At the r²SCAN level, ZrRhSi (space group Pnma, #62) shows an unscreened intraband plasma energy of 3.01 eV, a smallest principal value of unscreened ħω_p of 2.51 eV, a position of the lowest plasmon resonance of 19.55 eV, a solar absorptance at zero transmittance of 48 %, a visible transmittance T_vis at a film thickness of 10 nm of 24 % and a width of the energy range where the principal components of Re ε differ in sign of 0.00 eV.